DFT results

| Formula | Space group | Functional | Vibrational entropy (50 K) [J/(mol K)] | Vibrational entropy (100 K) [J/(mol K)] | Vibrational entropy (200 K) [J/(mol K)] | Vibrational entropy (298 K) [J/(mol K)] | Vibrational entropy (600 K) [J/(mol K)] | Vibrational entropy (1000 K) [J/(mol K)] | experiment |
|---|---|---|---|---|---|---|---|---|---|
| Au3BiO6 | C2/m, monoclinic | r²SCAN | 33 | 87 | 179 | 251 | 404 | 526 | - |
| V5CoO12 | P1, triclinic | r2SCAN+U | 25 | 92 | 236 | 355 | 617 | 832 | - |
| FeMnLiF6 | P321, trigonal | r2SCAN+U | 12.6 | 51.3 | 137.7 | 207.9 | 350.1 | 461.7 | - |
| WCoO3F2 | Cmcm, orthorhombic | r2SCAN+U | 13.3 | 43.4 | 106.4 | 156.1 | 261.1 | 345.8 | - |
| beta-ErLiO2 | - | r²SCAN | 5.2 | 19.6 | 52.4 | 80.8 | 142.0 | 190.8 | - |
| Sc3GaO | Cmcm | r²SCAN | 6.5 | 31.5 | 86.5 | 128.5 | 210.5 | 273.0 | - |
| Mg2BN2Cl | Pbca, orthorhombic | r²SCAN | 7.2 | 28.8 | 75.0 | 114.0 | 198.0 | 268.2 | - |
| Cd2Si2AsP3 | C2, monoclinic | r²SCAN | 28.0 | 75.2 | 159.2 | 224.0 | 352.8 | 452.8 | - |
| AlMnYO5 | Pbam, orthorhombic | r2SCAN+U | 3.2 | 18.4 | 65.6 | 113.6 | 228.0 | 323.2 | - |
| Cu4O9P2 | Pnma, orthorhombic | r²SCAN | 21 | 75 | 184 | 278 | 488 | 663 | - |
| LiZn(CO3)(OH) | Pmn2_1, orthorhombic | r²SCAN | 11.2 | 36.0 | 85.6 | 128.0 | 226.4 | 313.6 | - |
| ZnCu2SiTe3S | Cm, monoclinic | r²SCAN | 41.6 | 111.2 | 218.4 | 290.4 | 424.8 | 525.6 | - |
| NH7F4 | R3c, rhombohedral | r2SCAN+rVV10 | 26 | 68 | 138 | 192 | 310 | 419 | - |
| InF3 | R-3c | r²SCAN | 10.8 | 33.6 | 75.2 | 106.8 | 170.4 | 220.0 | standard entropy 110 J/(mol K) (298 K) |
| Ru2Lu5O12 | C2/m, monoclinic | r²SCAN | 27 | 101 | 255 | 388 | 674 | 906 | - |
| Ba2AgB2O6 | C2/m, monoclinic | r²SCAN | 26 | 81 | 175 | 246 | 400 | 529 | - |